compound  space group  system  functional  remark  result
2H-MoS2  P63/mmc  Er on Mo's site  r²SCAN+rVV10 with HSE06 band edges  further charges may be stable; 4f levels left out  charge-state transition level (0/-) referenced to the VBM 0.15 eV; charge-state transition level (0/-) under the CBM 1.32 eV
monoclinic VScTe2O8  #14  Mo at the vanadium position  r²SCAN+rVV10 with HSE06 band edges  -  charge-state transition level (+/0) referenced to the VBM 3.10 eV; charge-state transition level (+/0) under the CBM 0.89 eV
tetragonal Zr2Ba3O7  #139  O interstitial  r²SCAN with HSE06 band edges  further charges may be stable  charge-state transition level (2+/0) referenced to the VBM 0.09 eV; charge-state transition level (2+/0) under the CBM 4.60 eV; charge-state transition level (0/2-) referenced to the VBM 2.48 eV; charge-state transition level (0/2-) under the CBM 2.20 eV
tetragonal KNa2O2H  #107  Cl at the O position, position 2a, x/a = 0, y/b = 0, z/c = 0.36  r²SCAN with HSE06 band edges  -  charge-state transition level (+/0) referenced to the VBM 3.80 eV; charge-state transition level (+/0) under the CBM 0.04 eV
triclinic ordered Ga0.5Al1.5O3  #2  N at the O position, on the 2i (0.26, 0.51, 0.0) site  r²SCAN with HSE06 band edges  -  charge-state transition level (+/0) referenced to the VBM 1.20 eV; charge-state transition level (+/0) under the CBM 4.56 eV; charge-state transition level (0/-) referenced to the VBM 3.31 eV; charge-state transition level (0/-) under the CBM 2.46 eV
SrZn2O3  Immm  Co on Zn's site  hybrid DFT (HSE06)  -  charge-state transition level (+/0) referenced to the VBM 1.11 eV; charge-state transition level (+/0) under the CBM 1.88 eV
orthorhombic antiperovskite Ca3SiO  #62  Si monovacancy  DD-RSH-CAM  further charges may be stable  charge-state transition level (2+/+) referenced to the VBM 0.52 eV; charge-state transition level (2+/+) under the CBM 0.01 eV; charge-state transition level (+/0) referenced to the VBM 0.54 eV; charge-state transition level (+/0) under the CBM 0.00 eV
monoclinic KSi2P3  #15  Cr at the Si position, Wyckoff site 8f, x = 0.22, y = 0.44, z = 0.63  r²SCAN with HSE06 band edges  further charges may be stable  charge-state transition level (+/0) referenced to the VBM 0.65 eV; charge-state transition level (+/0) under the CBM 1.03 eV; charge-state transition level (0/-) referenced to the VBM 1.50 eV; charge-state transition level (0/-) under the CBM 0.19 eV